First-principles data

When NaLi3ZrSe2S2 (Cmm2) is calculated with GGA-PBEsol, the extinction coefficient at 193 nm is 1.069.

When Cs2KRhCl6 (Fm-3m) is calculated with GGA-PBEsol, the extinction coefficient at 193 nm is 0.337.